* CaIn4Ga2 (P4/nbm): r2SCAN resistivity–mean free path product along the worst axis 35.9 ×10⁻¹⁶ Ω m²
* ZnCaBaTe<sub>3</sub> (Cmcm, no. 63), valence-band holes: HSE06 + SOC Seebeck coefficient at 600 K and a carrier concentration of 1e+18 cm⁻³ 551 μV/K, Seebeck coefficient at 600 K and a carrier concentration of 1e+19 cm⁻³ 357 μV/K, Seebeck coefficient at 600 K and a carrier concentration of 1e+20 cm⁻³ 185 μV/K, Seebeck coefficient at 600 K and a carrier concentration of 1e+21 cm⁻³ 57 μV/K
* L12 MnNi3 (Pm-3m), +2% uniaxial strain along [001], other dimensions held: LDA DOS within ~0.2 eV of E<sub>F</sub> 1.311 states/eV per atom, mean carrier speed at the Fermi energy 2.150 10⁵ m/s, spin polarization near E<sub>F</sub> 14.02 %, largest local spin magnetic moment μ<sub>spin</sub> 3.110 μB; vs observed: unstrained MnNi3 (Pm-3m): ordered moment = 3.2 μB (for Mn, ordered alloy)
* Ca<sub>4</sub>Sb<sub>2</sub>Te (I-42d, no. 122): r2SCAN+rVV10 and r2SCAN Fröhlich α (electrons) 1.31, electron-polaron binding energy E<sub>b</sub> 33 meV, conduction-band polaron mass 1.3 m₀, Fröhlich electron-phonon coupling parameter for holes 0.792, hole polaron binding energy 20 meV, m* (hole polaron) 0.46 m₀
* BaBPO<sub>5</sub> (P3<sub>2</sub>21, no. 154), point defect F<sub>O</sub>, 6c site (0.14, 0.57, 0.7), most favorable growth conditions for this defect: r2SCAN with HSE06 band edges (remark: further charges may be stable) formation energy with the Fermi level at midgap 1.42 eV
* α-cristobalite SiO<sub>2</sub> (P4<sub>1</sub>2<sub>1</sub>2, no. 92): r2SCAN Si root mean square displacement (1D RMSD) at 298 K 0.087 Å, O root mean square displacement (1D RMSD) at 298 K 0.126 Å
* In<sub>2</sub>Cu<sub>2</sub>SiS<sub>6</sub> (Cc, no. 9), conduction electrons: HSE06 + SOC maximum power factor per unit relaxation time (PF/τ) at room temperature 2.0 ×10¹⁰ W/(m K² s), maximum power factor per unit relaxation time (PF/τ) at 600 K 5.4 ×10¹⁰ W/(m K² s), maximum power factor per unit relaxation time (PF/τ) at 900 K 9.4 ×10¹⁰ W/(m K² s)
* AlIr<sub>2</sub>HfSr (I-4m2, no. 119): HSE06 (remark: doubtful: it includes the strain energy of another functional's geometry) E<sub>f</sub> -0.78 eV per atom
* Ir<sub>4</sub>Ca<sub>3</sub>Si<sub>4</sub> (I-43m, no. 217): r2SCAN magnetization M 0.00 μB per atom
* NaBC (P-6m2, no. 187): GW (G0W0@r2SCAN) computed band gap 1.29 eV
* SiSe<sub>2</sub> (P2<sub>1</sub>/c, no. 14), point defect Si<sub>i</sub>: r2SCAN+rVV10 with HSE06 band edges (−/2−) double acceptor level above the valence band 2.78 eV, (−/2−) double acceptor level below the conduction band 0.31 eV
* ScY<sub>3</sub>S<sub>6</sub> (P2<sub>1</sub>/m, no. 11), conduction electrons: HSE06 + SOC maximum power factor per unit relaxation time (PF/τ) at room temperature 4.6 ×10¹⁰ W/(m K² s), maximum power factor per unit relaxation time (PF/τ) at 600 K 10 ×10¹⁰ W/(m K² s), maximum power factor per unit relaxation time (PF/τ) at 900 K 15 ×10¹⁰ W/(m K² s)
* BiHgKBr<sub>3</sub>Cl<sub>3</sub> (P1, no. 1): PBEsol (remark: doubtful: it relaxed to a cell whose proportions differ from the given one's by over 8%) hole effective mass m<sub>h</sub>* harmonically averaged over directions 2.523 m₀, G<sub>H</sub> 3.95 GPa, Young's modulus (Voigt–Reuss–Hill average) 10.55 GPa, Poisson's ratio (Voigt–Reuss–Hill average) 0.334, longitudinal wave velocity of the polycrystalline aggregate 1.912 km s⁻¹
* Zn<sub>5</sub>TiZr<sub>4</sub> (P4/mmm, no. 123): r2SCAN shear modulus of elasticity 53.0 GPa, modulus of elasticity in tension 138 GPa, lateral contraction ratio ν 0.30, mass density 6.93 g cm⁻³, bulk modulus B 114 GPa, universal anisotropy 1.6
* CsK2Ag3As2 (R-3m): HSE06 computed E<sub>g</sub> (direct) 1.55 eV
* Ag<sub>2</sub>ZrHf<sub>3</sub> (P4mm, no. 99): r2SCAN real part of the dielectric function at 633 nm 2.1, imaginary dielectric function ε<sub>2</sub>(633 nm) 20